Computed values

| compound | method | remark | result |
|---|---|---|---|
| amorphous germanium-tellurium-selenium (15 at.% Ge, 40 at.% Te and 45 at.% Se) | r2SCAN+rVV10 | a learned potential made the glass | harmonic heat capacity (100 K) 0.192 J/(g K); harmonic heat capacity (150 K) 0.221 J/(g K); harmonic heat capacity (200 K) 0.234 J/(g K); harmonic heat capacity (250 K) 0.241 J/(g K); harmonic heat capacity (300 K) 0.246 J/(g K); harmonic heat capacity (400 K) 0.250 J/(g K) |
| a-(Ti0.85Te0.15)O2 | r2SCAN+rVV10 | a learned potential made the glass | harmonic heat capacity (500 K) 0.716 J/(g K); harmonic heat capacity (600 K) 0.743 J/(g K) |
| amorphous germanium-antimony-selenium-sulfur (39 at.% Ge, 12 at.% Sb, 27 at.% Se and 22 at.% S) | r2SCAN+rVV10 | a learned potential made the glass | harmonic heat capacity (100 K) 0.229 J/(g K); harmonic heat capacity (150 K) 0.280 J/(g K); harmonic heat capacity (200 K) 0.305 J/(g K); harmonic heat capacity (250 K) 0.320 J/(g K); harmonic heat capacity (300 K) 0.328 J/(g K); harmonic heat capacity (400 K) 0.337 J/(g K) |
| amorphous Ge36Sb34Te30 | r2SCAN+rVV10 | a learned potential made the glass | harmonic heat capacity (500 K) 0.233 J/(g K); harmonic heat capacity (600 K) 0.234 J/(g K) |
| a-Hf-Al-Zn-O (cation ratio Hf:Al:Zn = 49:40:11) | r2SCAN+rVV10 | a learned potential made the glass | harmonic heat capacity (500 K) 0.442 J/(g K); harmonic heat capacity (600 K) 0.459 J/(g K) |